DFT results

trigonal Ag₂SrO₂ (space group P3̄m1, #164)
functional: DFT-r2SCAN
compression modulus: 95 GPa

rhombohedral Ac₂Ni₂Se (space group R3̄m, #166)
functional: r2SCAN+rVV10
total DOS at the Fermi energy calculated with SOC: 0.85 per eV per atom

Ba2Ni2In (space group R-3m)
functional: PET-OMat-S (machine-learned potential)
elastic constant C11: 58.22 GPa
elastic constant C12: 30.94 GPa
elastic constant C13: 0.88 GPa
elastic constant C33: 22.64 GPa
elastic constant C44: -3.05 GPa

WAl (space group P63/mmc), on the lattice of TaAl
functional: optB88-vdW
density of states within about 0.2 eV of the Fermi energy: 0.664 states/eV per atom
⟨vF⟩: 5.660 10⁵ m/s

monoclinic Sr₂GeSe₄ (space group P2₁, #4)
functional: r2SCAN+rVV10
average Bader charge of Sr: 1.54 e
average Bader charge of Ge: 1.02 e
average Bader charge of Se: -1.02 e

FeCo2AlC (space group P4/mmm), +2% biaxial strain in the (100) plane, other dimensions held
functional: DFT (LDA)
net magnetic moment μ: 0.16 μB per atom

hexagonal Zr₃Co₂Zn₃ (space group P6̄2m, #189)
functional: DFT-r2SCAN
shortest Zr–Co distance: 2.63 angstrom
first-neighbor distance r(Zn–Zn): 2.72 angstrom

tetragonal FeNi₂Cu (space group P4/mmm, #123), double counting: fixed, bands: r2scan, kelvin: 600
functional: r2SCAN+DMFT at 600 K with a fixed double counting
magnetic-ion contribution to the states at the poorer edge of the DMFT gap (0 if there is no gap or a wide band sets it): 0.00 %
DMFT lasting moment m averaged over the Fe sites: 2.53 Bohr magnetons

tetragonal Nb₆VCu (space group I4/mmm, #139)
functional: DFT-r2SCAN
electric field gradient (EFG) Vzz at vanadium nuclei: -4.63 ×10²¹ V/m²
(Vxx − Vyy)/Vzz at the V site: 0.08
magnitude of CQ(V): 5.82 MHz
max. NQR freq. (V): 1.25 MHz
electric field gradient (EFG) Vzz at copper nuclei: 1.12 ×10²¹ V/m²
(Vxx − Vyy)/Vzz at the Cu site: 0.07

triclinic HgV₂(P₂O₇)₂ (space group P1̄, #2)
functional: r2SCAN+U
effective hole mass along a direction 4° from the a axis: 9.3 m₀

tetragonal HfNi₁₂Zn₃ (space group P4/mmm, #123)
functional: DFT-r2SCAN
volume: 11.4 Å³ per atom

monoclinic Ge(TeO₃)₂ (space group P2₁/c, #14), hole-type charge carriers
functional: r2SCAN + spin-orbit coupling
Seebeck coefficient (1e+18 cm⁻³ doping, 300 K): 661 uV/K
Seebeck coefficient (1e+19 cm⁻³ doping, 300 K): 463 uV/K
Seebeck coefficient (1e+20 cm⁻³ doping, 300 K): 268 uV/K
Seebeck coefficient (1e+21 cm⁻³ doping, 300 K): 104 uV/K

monoclinic Ba₅(AsO₄)₃S (space group P2₁/m, #11)
functional: DFT-r2SCAN
me* (DOS): 4.0 m₀
effective density of states for electrons at T = 300 K: 2e+20 cm^-3
energy separation to the next conduction band of the same spin: 0.00 eV
separation between the spin-up and spin-down conduction band minima: 3.48 eV
mh*: 1.9 m₀
effective hole mass for density of states calculations: 3.4 m₀

Na2Rh (space group Fm-3m)
functional: optB88-vdW
min. optical phonon freq. at Γ (imag. as negative): 176.3 1/cm

trigonal Sc₂Mg₇ (space group P3̄1m, #162)
functional: DFT-r2SCAN
heat of formation: 0.02 eV atom⁻¹

hexagonal LaHAt₂ (space group P6₃/mmc, #194)
functional: r2SCAN+rVV10 shifted to the HSE06 gap
refractive index at 589 nm (E ⊥ c): 2.51
n (E ∥ c, λ = 589 nm): 2.53

monoclinic Cu₂MnCl₅ (space group Cm, #8)
functional: r2SCAN+U+rVV10
average Bader volume of Cu: 13.2 Å3
average Bader volume of Mn: 11.8 Å3
average Bader volume of Cl: 28.3 Å3

monoclinic Sr₂ScTaS₆ (space group P2₁/c, #14), hole-type charge carriers
functional: HSE06 + spin-orbit coupling
Seebeck coefficient (1e+18 cm⁻³ doping, 600 K): 579 uV/K
Seebeck coefficient (1e+19 cm⁻³ doping, 600 K): 383 uV/K
Seebeck coefficient (1e+20 cm⁻³ doping, 600 K): 204 uV/K
Seebeck coefficient (1e+21 cm⁻³ doping, 600 K): 92 uV/K

C26H34Cl4NOPPd (space group P1)
functional: r2SCAN+rVV10
average Bader volume of N: 11.3 Å3
average Bader volume of H: 6.6 Å3
average Bader volume of Pd: 19.3 Å3
average Bader volume of C: 9.9 Å3
average Bader volume of P: 13.1 Å3
average Bader volume of O: 14.2 Å3

monoclinic NiPd₃Ge₄ (space group Pm, #6)
functional: DFT-r2SCAN
interband ε2 averaged over 800–2500 nm: 30

MgGeAs₂(001) on top of ZnTe(100)
functional: DFT-HSE06
remark: not checked against measurements
valence band discontinuity ΔEv (positive if higher in MgGeAs₂): -0.42 eV
conduction band discontinuity ΔEc (positive if higher in MgGeAs₂): -0.93 eV

tetragonal CaPd₂GeSi (space group P4/nmm, #129), Ge_{Pd}[0] center (4-fold site), supercell size: 40 atoms, reference: pure elements
functional: DFT-PBEsol
formation energy E_f: 0.92 eV

orthorhombic Ti₄AuZn₃ (space group Pmma, #51)
functional: DFT-r2SCAN
shortest Ti–Zn distance: 2.78 angstrom
shortest Au–Zn distance: 2.80 angstrom

Rb3K3Bi2 (space group P3m1)
functional: r2SCAN+rVV10
energy offset between the first and second valence bands: 0.01 eV